Calculated properties

[r2SCAN] Re3B (rhenium boride) (Cmcm) (remark: elastically unstable): 44 component of the elastic stiffness tensor in Voigt notation = -19.0 GPa, 55 component of the elastic stiffness tensor in Voigt notation = 261 GPa, 66 component of the elastic stiffness tensor in Voigt notation = 242 GPa
[r2SCAN] Ba2CuN2 (barium copper nitride) (I4/mmm): 11 component of the elastic stiffness tensor in Voigt notation = 96.7 GPa, 12 component of the elastic stiffness tensor in Voigt notation = 40.6 GPa, 13 component of the elastic stiffness tensor in Voigt notation = 42.7 GPa, 33 component of the elastic stiffness tensor in Voigt notation = 134 GPa, 44 component of the elastic stiffness tensor in Voigt notation = 17.2 GPa, 66 component of the elastic stiffness tensor in Voigt notation = 37.0 GPa
[r2SCAN] Ag6Au3In2 (C2/m): 46 component of the elastic stiffness tensor in Voigt notation = 2.7 GPa
[r2SCAN] KNdP4O12 (P21): 46 component of the elastic stiffness tensor in Voigt notation = -3.2 GPa
[r²SCAN+rVV10] BPN3H9 (P21/c): 46 component of the elastic stiffness tensor in Voigt notation = -0.3 GPa
[r2SCAN] intermetallic Hf5Sn4 (P63/mcm): 11 component of the elastic stiffness tensor in Voigt notation = 214 GPa, 12 component of the elastic stiffness tensor in Voigt notation = 81.3 GPa, 13 component of the elastic stiffness tensor in Voigt notation = 59.4 GPa, 33 component of the elastic stiffness tensor in Voigt notation = 241 GPa, 44 component of the elastic stiffness tensor in Voigt notation = 62.9 GPa
[r2SCAN] intermetallic MgNiZn11 (C2/m): 46 component of the elastic stiffness tensor in Voigt notation = -3.8 GPa
[r2SCAN] BaZnSi (barium zinc silicide) (P63/mmc): 11 component of the elastic stiffness tensor in Voigt notation = 104 GPa, 12 component of the elastic stiffness tensor in Voigt notation = 23.5 GPa, 13 component of the elastic stiffness tensor in Voigt notation = 24.0 GPa, 33 component of the elastic stiffness tensor in Voigt notation = 85.0 GPa, 44 component of the elastic stiffness tensor in Voigt notation = 29.2 GPa
[r2SCAN] intermetallic TiNb2Mo6 (P-1): 45 component of the elastic stiffness tensor in Voigt notation = -12.1 GPa, 46 component of the elastic stiffness tensor in Voigt notation = -18.3 GPa, 56 component of the elastic stiffness tensor in Voigt notation = 0.6 GPa
[r2SCAN] Pb3(AsO4)2 (P21/c): 46 component of the elastic stiffness tensor in Voigt notation = -1.0 GPa
[r²SCAN+rVV10] C18H10Cl2N2O2 (P-1): 11 component of the elastic stiffness tensor in Voigt notation = 20.4 GPa, 12 component of the elastic stiffness tensor in Voigt notation = 13.3 GPa, 13 component of the elastic stiffness tensor in Voigt notation = 9.6 GPa, 22 component of the elastic stiffness tensor in Voigt notation = 61.9 GPa, 23 component of the elastic stiffness tensor in Voigt notation = 8.8 GPa, 33 component of the elastic stiffness tensor in Voigt notation = 42.6 GPa
[r²SCAN+rVV10] C5H12Cl2N4OZn (P-1): 24 component of the elastic stiffness tensor in Voigt notation = 3.9 GPa, 25 component of the elastic stiffness tensor in Voigt notation = 0.0 GPa, 26 component of the elastic stiffness tensor in Voigt notation = 7.5 GPa, 34 component of the elastic stiffness tensor in Voigt notation = -3.2 GPa, 35 component of the elastic stiffness tensor in Voigt notation = -1.9 GPa, 36 component of the elastic stiffness tensor in Voigt notation = 1.1 GPa